Simulation summary

DFT-r2SCAN predicts that Fe6GaGe (P4/mmm) has a cell volume V of 96.80 Å³ and a number of atoms in the cell of 8.
r2SCAN+rVV10 gives orthorhombic CF$_2$ (PTFE) (Pnma) a cell volume (12 atoms) of 122.3 Å³.
DFT-HSE06 gives Sr2MgV2O8 (R-3m) a volume of the conventional unit cell (hexagonal axes) of 524.6 Å³, a number of formula units Z of 3 and a volume per atom of 13.45 Å³.
DFT-r2SCAN gives ScInO (R-3m) a conventional cell volume (hexagonal axes, Z = 6) of 317.4 Å³ and a volume per atom of 17.64 Å³.
SevenNet-0 (machine-learned potential) gives trigonal Cu$_3$In$_2$ (P$\bar{3}$m1) a conventional cell volume (5 atoms) of 85.66 Å³.
WC gives tetragonal Mg$_4$LaZn (P4/mmm) a unit cell volume (Z = 1) of 136.7 Å³.
DFT-r2SCAN predicts that orthorhombic AgC$_3$N$_4$H$_2$ (Pna2$_1$) has a unit-cell volume (80 atoms) of 932.8 Å³.
DFT-r2SCAN gives triclinic ordered Zr$_5$Mo$_{0.5}$W$_{0.5}$ (P$\bar{1}$) a cell volume of 262.3 Å³ and a number of atoms in the cell of 12.
DFT-r2SCAN gives cubic HgSnBi$_2$ (Fm$\bar{3}$m) a unit cell volume (16 atoms) of 461.5 Å³.
DFT-r2SCAN gives cubic TiMoRe$_2$ (Fm$\bar{3}$m) a unit-cell volume of 241.0 Å³, a number of atoms in the cell of 16 and a volume per atom of 15.06 Å³.
DFT-r2SCAN predicts that orthorhombic TaNiB (Pnma) has a unit cell volume (Z = 4) of 130.1 Å³.
DFT-r2SCAN predicts that monoclinic Sc$_8$CoAg$_2$ (C2/m) has a cell volume of 467.9 Å³ and a number of formula units Z of 2.
MACE-MPA-0 (machine-learned potential) predicts that tetragonal Sr$_2$HfSnO$_6$ (P4/m) has a volume of the conventional unit cell of 138.2 Å³ and a number of formula units Z of 1.
r2SCAN+rVV10 gives monoclinic PdBrCl (P2$_1$/c) a unit-cell volume of 293.0 Å³, a number of formula units Z of 4 and a volume per atom of 24.42 Å³.
DFT-r2SCAN predicts that double perovskite Ba$_2$GdSbO$_6$ has a volume of the unit cell of 612.9 Å³ and a number of formula units Z of 4.
DFT-r2SCAN predicts that orthorhombic BaPd$_5$Pb$_3$ (Cmcm) has a conventional cell volume (Z = 4) of 827.3 Å³.
DFT-r2SCAN gives monoclinic BaHfSb$_2$O$_8$ (C2/m) a unit-cell volume (24 atoms) of 410.6 Å³.
rVV10 gives monoclinic YInI$_4$ (C2/m) a unit cell volume (Z = 2) of 511.6 Å³.
SOGGA gives orthorhombic CsScTe$_2$ (Ama2) a unit cell volume (Z = 4) of 748.0 Å³.
PET-OMat-S (machine-learned potential) gives orthorhombic Ni$_5$Si (Cmmm) a conventional cell volume of 128.5 Å³ and a number of formula units Z of 2.
r2SCAN+rVV10 predicts that orthorhombic NaNO$_2$ (sodium nitrite) (Imm2) has a unit cell volume of 100.8 Å³ and a number of formula units Z of 2.
DFT-r2SCAN gives cubic NaBe$_4$SbO$_7$ (F$\bar{4}$3m) a unit cell volume (52 atoms) of 453.4 Å³ and a volume per atom of 8.720 Å³.
DFT-HSE06 predicts that orthorhombic NaCa$_2$TaO$_5$ (Immm) has a volume of the conventional unit cell (Z = 2) of 252.7 Å³ and a volume per atom of 14.04 Å³.
DFT-PBEsol predicts that orthorhombic PtGe$_3$S$_4$ (Pmmm) has a cell volume of 140.9 Å³ and a number of formula units Z of 1.